First-principles data

tetragonal Ca$_{2}$SnPbAsP (P4mm) was studied in HISS, where its conventional cell volume equals 163.1 Å³, its number of formula units Z equals 1 and its volume per atom equals 27.19 Å³.
wurtzite CdTe (P6$_{3}$mc) was studied in LDA, where its conventional cell volume (Z = 2) equals 132.5 Å³.
Within AM05, cubic Y$_{2}$AgSn (Fm$\bar{3}$m) is found to have a conventional cell volume of 389.2 Å³ and a number of atoms in the cell of 16.
Within PBEsol, triclinic VO$_{2}$ (P$\bar{1}$) is found to have a conventional cell volume of 136.8 Å³ and a number of formula units Z of 4.
Within r²SCAN, orthorhombic Ca$_{6}$Pd$_{5}$In (Immm) is found to have a conventional cell volume of 542.4 Å³, a number of formula units Z of 2 and a volume per atom of 22.60 Å³.
Within r2SCAN+rVV10, tetragonal Zn$_{2}$SnSiP$_{4}$ (I$\bar{4}$) is found to have a conventional cell volume (16 atoms) of 327.4 Å³.
Within HSE06, Cu4TeSe5 (I4/m) is found to have a conventional cell volume of 372.6 Å³ and a number of atoms in the cell of 20.
Pd3NiSi2 (P-4m2) was studied in r2SCAN+rVV10, where its conventional cell volume equals 87.05 Å³, its number of formula units Z equals 1 and its volume per atom equals 14.51 Å³.